Calculated properties

Q: What does r2SCAN meta-GGA give for CsRa2BiO5 (Immm)?
A: The ΔE(VB1–VB2) is 0.08 eV.

Q: What does r2SCAN+rVV10 give for CaLaAgSe3 (Cmcm)?
A: The ΔE(VB1–VB2) is 0.05 eV.

Task: estimate the r2SCAN meta-GGA result for Ba4PtTi3O12 (P3m1).
Answer: ΔE(VB1–VB2) 0.01 eV

Q: What does r2SCAN meta-GGA give for Cs2Zr(AsO4)2 (P-3)?
A: The ΔE(VB1–VB2) is 0.00 eV.

Task: estimate the r2SCAN meta-GGA result for BaSrP2O7 (Pnma).
Answer: ΔE(VB1–VB2) 0.00 eV

Q: What does r2SCAN meta-GGA give for Ca3In2Si3O12 garnet?
A: The ΔE(VB1–VB2) is 0.00 eV.

Q: What does r2SCAN meta-GGA give for RbNaCeO3 (P2_1/m)?
A: The ΔE(VB1–VB2) is 0.04 eV.

Q: What does r2SCAN+rVV10 give for CsLiScBr5 (C2/c)?
A: The ΔE(VB1–VB2) is 0.00 eV.

Task: estimate the r2SCAN meta-GGA result for In3AlF6 (Fmmm).
Answer: ΔE(VB1–VB2) 0.24 eV

Task: estimate the r2SCAN+rVV10 result for BaSr2PbBr8 (Pmmm).
Answer: ΔE(VB1–VB2) 0.00 eV

Q: What does r2SCAN meta-GGA give for BaSn2F10 (C2/c)?
A: The ΔE(VB1–VB2) is 0.00 eV.

Task: estimate the r2SCAN+rVV10 result for C15H15ClN2O3 (P-1).
Answer: ΔE(VB1–VB2) 0.01 eV